Q: What does Boltzmann equation in r2SCAN give for rhombohedral Sr14Sn3As12 (R3, #146)?
A: The fraction of the phonon thermal conductivity carried by interband tunneling at room temperature (r2SCAN BTE) is 26.66 %, the ratio of κ_L in the most conductive direction to that in the least conductive at room temperature (Boltzmann transport, r²SCAN) is 1.06, the lattice thermal conductivity along the least conductive direction at room temperature (r2SCAN) is 0.85 W m-1 K-1, the mean relative phonon linewidth at room temperature (BTE, r2SCAN) is 2.19 % and the isotropic average of the lattice thermal conductivity tensor at room temperature (Boltzmann transport, r2SCAN meta-GGA) is 0.88 W m-1 K-1.

Q: What does Boltzmann equation in r2SCAN give for Cu2CdSiSe2S2 (C2)?
A: The fraction of the phonon thermal conductivity carried by interband tunneling at room temperature (r2SCAN BTE) is 2.98 %, the maximum-to-minimum directional phonon thermal conductivity ratio at room temperature from the r²SCAN functional is 1.21, the lattice thermal conductivity along the least conductive direction at room temperature (r2SCAN) is 2.92 W m-1 K-1, the mean relative phonon linewidth at room temperature (r2SCAN) is 3.4 % and the isotropic average of the lattice thermal conductivity tensor at room temperature (Boltzmann transport, r2SCAN meta-GGA) is 3.28 W m-1 K-1.